Simulation summary

## Ge3Si13 (space group P1)
r2SCAN meta-GGA results
remark: signs depend on the cell's orientation
d33 (SHG): -0.78 pm/V
d23 (SHG): -0.42 pm/V
d12 (SHG): 0.28 pm/V
d22 (SHG): -0.25 pm/V
d16 (SHG): 0.15 pm/V
d13 (SHG): 0.10 pm/V

## Te2SO4F6 (space group P212121)
r2SCAN meta-GGA results
remark: signs depend on the cell's orientation
d14 (SHG): 0.94 pm/V

## LaAlWO6 (space group P312)
r2SCAN meta-GGA results
remark: signs depend on the cell's orientation
d22 (SHG): -4.11 pm/V

## Ag2GaAlTe4 (space group I-4)
r2SCAN meta-GGA results
remark: signs depend on the cell's orientation
d14 (SHG): 96.8 pm/V
d31 (SHG): -11.7 pm/V

## ScInSeS (space group R3m)
r2SCAN meta-GGA results
remark: signs depend on the cell's orientation
d33 (SHG): -67.4 pm/V
d22 (SHG): 24.2 pm/V
d31 (SHG): 5.42 pm/V

## CaYAsSe (space group R3m)
r2SCAN meta-GGA results
remark: signs depend on the cell's orientation
d22 (SHG): 23.9 pm/V
d31 (SHG): -8.51 pm/V
d33 (SHG): 1.27 pm/V

## MgAl2Se4 (space group I-4)
r2SCAN meta-GGA results
remark: signs depend on the cell's orientation
d14 (SHG): 9.28 pm/V
d31 (SHG): -2.10 pm/V

## SrPdTeO6 (space group P312)
r2SCAN meta-GGA results
remark: signs depend on the cell's orientation
d22 (SHG): 11.2 pm/V